Calculated properties

Compound & Space group & System & Theory & Result \\
\hline
HfFe$_5$ & #216 & +1.2% axial strain in the [110] direction & DFT-PBEsol & DOS near E$_F$ (about ±0.2 eV) 0.854 states/eV per atom; DOS spin polarization near E$_F$ -21.56 %; largest single-site spin moment (m$_{max}$) 2.832 Bohr magnetons; ΔE vs. the undeformed cell 1.254 meV atom⁻¹; uniaxial stress (+ tensile, − compressive) 2.749 GPa \\
orthorhombic Ba$_2$SiO$_4$ & - & - & DFT-r2SCAN & mean Bader charge on barium atoms 1.61 e; mean Bader charge on silicon atoms 3.28 e; mean Bader charge on oxygen atoms -1.62 e \\
Y$_6$SnAs$_2$Se$_3$ & #12 & - & r2SCAN+rVV10 & DOS at the Fermi level 0.29 per eV per atom \\
CsCl-type LaCd & - & - & DFT-r2SCAN & ρ$_{calc}$ 6.87 g/cm3; energy above the lowest-energy combination of other phases -30 meV atom⁻¹; DOS(E$_F$) 0.96 per eV per atom \\
LiCuAsO$_4$ & #84 & - & r2SCAN+U & cell volume per atom 12 Å³/atom \\
Cu$_3$RuO$_4$ & #2 & - & r2SCANh & cell volume per atom 12 Å³/atom \\
YLuTa$_2$N$_4$ & #164 & (1,1) superlattice & DFT-PBEsol & cell volume per atom 12 Å³/atom \\
K6Br3Cl2F & C2/m & - & r2SCAN+rVV10 & energy above the convex hull 38 meV atom⁻¹; cohesion energy 3.33 eV/atom; ρ$_{calc}$ 2.58 g/cm3 \\